r²SCAN predicts that trigonal intermetallic V2Fe [P-3m1] has a unit-cell volume of 71.47 Å³ and a number of formula units Z of 2.
SevenNet-l3i5 (machine-learned potential) predicts that monoclinic MgZn7O8 (magnesium zinc oxide) [Cm] has a volume of the conventional unit cell of 396.5 Å³, a number of formula units Z of 2 and a volume per atom of 12.39 Å³.
PBE+U predicts that rhombohedral Cu3Al3VO8 (copper aluminum vanadium oxide) [R-3m] has a unit cell volume (hexagonal axes) of 449.6 Å³ and a number of atoms in the cell of 45.
r²SCAN gives tetragonal intermetallic IrRh2Pt12 [I4/m] a volume of the conventional unit cell of 451.6 Å³ and a number of atoms in the cell of 30.
TM gives tetragonal W3Si4 (tungsten silicide) [I4/mmm] a unit cell volume of 191.1 Å³ and a number of atoms in the cell of 14.
r2SCAN+rVV10 predicts that triclinic C7H6BFO3 [P-1] has a volume of the conventional unit cell of 336.6 Å³ and a number of formula units Z of 2.
PBEsol gives cubic intermetallic RuCoAl2 [Fm-3m] a unit cell volume of 196.7 Å³ and a number of formula units Z of 4.
SevenNet-l3i5 (machine-learned potential) gives orthorhombic Cd2SnO4 (cadmium tin oxide) [Pbam] a cell volume of 186.4 Å³ and a number of formula units Z of 2.
r2SCAN+rVV10 gives monoclinic BiRh3S6 (bismuth rhodium sulfide) [C2/m] a cell volume V of 406.8 Å³, a number of atoms in the cell of 20 and a volume per atom of 20.34 Å³.
PBE gives orthorhombic CoPd3Si8 (cobalt palladium silicide) [Pmmm] a unit cell volume (Z = 1) of 184.8 Å³.
SCAN gives A15 Cr3Si a unit-cell volume (8 atoms) of 88.58 Å³.
r²SCAN predicts that tetragonal intermetallic PtAg4 [I4/m] has a conventional cell volume (10 atoms) of 167.9 Å³.